First-principles data

With DFT (r2SCAN), we obtain for ThCoAl [P-62m] a magnetic moment of 0.00 μB per formula unit.
Calculations on Mg3Ni4ScTi8O24 [R3] with DFT (r2SCAN) yield a magnetic moment of 7.00 μB per formula unit.
With AM05+SOC, we obtain for ScTiRuFe [F-43m] a magnetic moment of 0.28 μB per formula unit.
Calculations on HfCuSiP [P4/nmm] with DFT (r2SCAN) yield a magnetic moment of 0.00 μB per formula unit.
With DFT (r2SCAN), we obtain for MgHgSn2P4 [I-4] a magnetic moment of 0.00 μB per formula unit.
With DFT (PBEsol), we obtain for YFeGe2 [R-3m] (remark: not the ground state) a magnetic moment of 0.67 μB per formula unit.
Calculations on Zr2Ti3Tc2Zn [P4/mmm] with DFT (r2SCAN) yield a magnetic moment of 0.00 μB per formula unit.
With DFT (r2SCAN), we obtain for FeGe2SeTe2 [Immm] (remark: not the ground state) a magnetic moment of 3.97 μB per formula unit.
With PBE+U, we obtain for Ba3SrCo2O6 [Cc] a magnetic moment of 0.00 μB per formula unit.
With DFT (r2SCAN), we obtain for KLaF4 [P-6] a magnetic moment of 0.00 μB per formula unit.
With HSEsol, we obtain for GdF3 [P6_3/m] a magnetic moment of 7.0 μB per formula unit.
Calculations on Pb2FeNbO6 [Fm-3m] with MS2 (remark: not the ground state) yield a magnetic moment of 1.0 μB per formula unit.
Calculations on Pr3Au5In [Amm2] with DFT (r2SCAN) (remark: 4f moments left out) yield a magnetic moment of 0.00 μB per formula unit.
With r2SCAN+rVV10, we obtain for Th5OsPt4 [I4/m] a magnetic moment of 0.00 μB per formula unit.
Calculations on Hf3Co3Ge2Si [P-6] with RPBE (remark: doubtful; another spin order may be lower) yield a magnetic moment of 0.72 μB per formula unit.
With DFT (PBE), we obtain for CrTiVO6 [P4_2nm] a magnetic moment of 3.00 μB per formula unit.
With r2SCAN+U, we obtain for Sr3Mn2O8 [R-3m] a magnetic moment of 0.00 μB per formula unit.
With r2SCAN+U+rVV10, we obtain for NiNbF8 [P21212] (remark: the magnetic order is undecided) a magnetic moment of 1.0 μB per formula unit.
Calculations on BaVC [P4/nmm] with DFT (r2SCAN) yield a magnetic moment of 0.07 μB per formula unit.
Calculations on Co4Sn5 [C2/m] with DFT (r2SCAN) yield a magnetic moment of 0.00 μB per formula unit.
With DFT (r2SCAN), we obtain for CaZnSn2 [Cmc21] a magnetic moment of 0.00 μB per formula unit.
With DFT (PBEsol), we obtain for SbFeSe3 [R3] a magnetic moment of 0.00 μB per formula unit.
With DFT (r2SCAN), we obtain for Fe2Pt3Al [Cmmm] a magnetic moment of 7.15 μB per formula unit.
Calculations on GeMo2O6 [Pbcn] with DFT (r2SCAN) yield a magnetic moment of 0.00 μB per formula unit.